Calculated properties

| formula | space group | system | theory | remark | result | experiment |
|---|---|---|---|---|---|---|
| (001)-oriented NiTi₂P surface | P2₁/m | 12.9 Å thick film | PBEsol+DMFT | - | coefficient of the T-linear term in the electronic heat capacity 12.536 mJ/(mol K²) | - |
| RhNi6Au | P4/mmm | - | PBEsol+DMFT | - | coefficient of the T-linear term in the electronic heat capacity 74.320 mJ/(mol K²) | - |
| AuPt₉Hf₂ | P4/mmm | - | r²SCAN | - | energy above hull (E_hull) 11 meV per atom; cohesive energy per atom 6.38 eV per atom; DOS at the Fermi level 0.64 per eV per atom; band-structure Sommerfeld coefficient γ_band 18.1 mJ/(mol K²); mass per unit volume 19.96 g/cm^3; E_form (SOC) -0.754 eV per atom | - |
| NiTbSb₂ | P4/nmm | - | r²SCAN | 4f levels left out | energy above hull (E_hull) 58 meV per atom; DOS at the Fermi level 0.55 per eV per atom; band-structure Sommerfeld coefficient γ_band 5.20 mJ/(mol K²); mass per unit volume 8.60 g/cm^3; E_form (SOC) -0.769 eV per atom | - |
| Fe₄Cu₃LaO₁₂ | Im3̄ | - | r2SCAN+U | - | phonon entropy at 50 K 12 J/(mol K); phonon entropy at 100 K 66 J/(mol K); phonon entropy at 200 K 214 J/(mol K); phonon entropy at 298 K 350 J/(mol K); phonon entropy at 600 K 652 J/(mol K); phonon entropy at 1000 K 894 J/(mol K) | - |
| C₂H₃N₃S | P2₁/c | - | r2SCAN+rVV10 | - | phonon entropy at 50 K 16.2 J/(mol K); phonon entropy at 100 K 40.5 J/(mol K); phonon entropy at 200 K 80.1 J/(mol K); phonon entropy at 298 K 113.4 J/(mol K); phonon entropy at 600 K 200.7 J/(mol K); phonon entropy at 1000 K 287.1 J/(mol K) | - |
| Pr₃Si₂O₈Cl | C2/c | - | r²SCAN | - | CV at 50 K 49 J/(mol K); CV at 100 K 120 J/(mol K); CV at 200 K 207 J/(mol K); CV at 298 K 255 J/(mol K); CV at 600 K 315 J/(mol K); CV at 1000 K 336 J/(mol K) | - |
| HfRuRhIn | F-43m | - | r²SCAN | - | energy above hull (E_hull) 0.0 meV per atom; cohesive energy per atom 5.87 eV per atom; DOS at the Fermi level 0.10 per eV per atom; band-structure Sommerfeld coefficient γ_band 0.96 mJ/(mol K²); mass per unit volume 12.5 g/cm^3; E_form (SOC) -0.750 eV per atom | - |
| Ni₅Pt | P4/mmm | - | PBEsol+DMFT | - | coefficient of the T-linear term in the electronic heat capacity 99.30 mJ/(mol K²) | - |
| BaRuPtO6 | P-31m | - | PBEsol+DMFT | - | coefficient of the T-linear term in the electronic heat capacity 14.679 mJ/(mol K²) | - |
| Al₄Pt₂V | R3̄m | - | r²SCAN | - | energy above hull (E_hull) 0.0 meV per atom; cohesive energy per atom 5.26 eV per atom; DOS at the Fermi level 0.36 per eV per atom; band-structure Sommerfeld coefficient γ_band 5.95 mJ/(mol K²); mass per unit volume 8.43 g/cm^3; E_form (SOC) -0.916 eV per atom | - |
| SrPdCuGe2 | I-4m2 | - | PBEsol+DMFT | - | coefficient of the T-linear term in the electronic heat capacity 5.880 mJ/(mol K²) | - |
| BiSr₂Cs₂Sb | P4mm | - | r2SCAN+rVV10 | - | CV at 50 K 103.8 J/(mol K); CV at 100 K 134.4 J/(mol K); CV at 200 K 145.2 J/(mol K); CV at 298 K 147.6 J/(mol K); CV at 600 K 149.4 J/(mol K); CV at 1000 K 149.4 J/(mol K) | - |
| FeHfGe₂ | Pbam | - | r²SCAN | - | energy above hull (E_hull) 17 meV per atom; cohesive energy per atom 5.10 eV per atom; DOS at the Fermi level 0.42 per eV per atom; band-structure Sommerfeld coefficient γ_band 4.00 mJ/(mol K²); mass per unit volume 10.15 g/cm^3; E_form (SOC) -0.400 eV per atom | - |
| β-zirconium monosilicide (ZrSi) | Cmcm | - | r²SCAN | - | lowest optical phonon frequency at Γ (imaginary shown as negative) 159.9 cm^-1; average linear thermal expansion coefficient at room temperature 7.395 ppm/°C; thermodynamic Grüneisen parameter γth at room temperature 1.587; Cp(300 K) 44.54 J/(mol K); S_298.15 47.64 J/(mol K) | ZrSi (phase not stated): linear thermal expansion coefficient = 8.3 10⁻⁶/K |
| SrSc4Ag5 | P4/mmm | - | r²SCAN | - | energy above hull (E_hull) 36 meV per atom; cohesive energy per atom 3.46 eV per atom; DOS at the Fermi level 0.68 per eV per atom; band-structure Sommerfeld coefficient γ_band 16.1 mJ/(mol K²); mass per unit volume 6.24 g/cm^3 | - |
| Ir₂BaGe₂ | Fddd | - | r²SCAN | - | energy above hull (E_hull) 44 meV per atom; cohesive energy per atom 5.47 eV per atom; DOS at the Fermi level 0.41 per eV per atom; band-structure Sommerfeld coefficient γ_band 4.80 mJ/(mol K²); mass per unit volume 10.21 g/cm^3; E_form (SOC) -0.640 eV per atom | - |
| NiMgLi₃O₂F₃ | P4/nmm | - | harmonic phonons (r2SCAN, with PBEsol+U's Born charges) | - | r2SCAN ratio of the top to the bottom of the first phonon gap (1 if gapless) 1; zero-point energy EZP from r2SCAN phonons 62.7 meV per atom; vibrational contribution to the entropy at 298 K using the r²SCAN functional 175 J/(mol K); r²SCAN-calculated harmonic lattice heat capacity Cv at 298 K 198 J/(mol K); harmonic vibrational heat capacity per unit volume at 298 K calculated with r2SCAN 3.84 MJ/(m³·K) | - |
| Ba6Sr2Mg | C2/m | - | r²SCAN | - | energy above hull (E_hull) 15 meV per atom; cohesive energy per atom 1.97 eV per atom; DOS at the Fermi level 0.69 per eV per atom; band-structure Sommerfeld coefficient γ_band 14.67 mJ/(mol K²); mass per unit volume 3.18 g/cm^3 | - |
| Sc2AlN3 | P-3m1 | - | PBEsol | - | S_298.15 84.12 J/(mol K) | - |
| AuCu₂Ti | Fm3̄m | - | r²SCAN | - | energy above hull (E_hull) 48 meV per atom; cohesive energy per atom 4.17 eV per atom; DOS at the Fermi level 0.51 per eV per atom; band-structure Sommerfeld coefficient γ_band 4.80 mJ/(mol K²); mass per unit volume 11.12 g/cm^3; E_form (SOC) -0.215 eV per atom | - |
| amorphous Si95C5 at 2.349 g/cm³ | - | - | r2SCAN+rVV10 | a learned potential made the glass | S_vib(300 K) 2.41 k_B per atom; zero-point vibrational energy 62.0 meV per atom | - |
| V₂TiO₆ | Cm | - | r2SCAN+U | - | CV at 50 K 13.5 J/(mol K); CV at 100 K 52.2 J/(mol K); CV at 200 K 122.4 J/(mol K); CV at 298 K 162.0 J/(mol K); CV at 600 K 204.3 J/(mol K); CV at 1000 K 216.9 J/(mol K) | - |
| IrNiBiO₆ | P4₂nm | - | r2SCAN+U | - | CV at 50 K 25.2 J/(mol K); CV at 100 K 69.3 J/(mol K); CV at 200 K 134.1 J/(mol K); CV at 298 K 171.0 J/(mol K); CV at 600 K 207.9 J/(mol K); CV at 1000 K 217.8 J/(mol K) | - |